rhombohedral Ba<sub>2</sub>SrTeO<sub>6</sub> (space group R-3) by Meep, on r2SCAN with the gap of HSE06 -> polarization contrast ratio of the wire grid at a wavelength of 193 nm 5.1 dB, transmittance of the wire-grid polarizer at 193 nm 70 %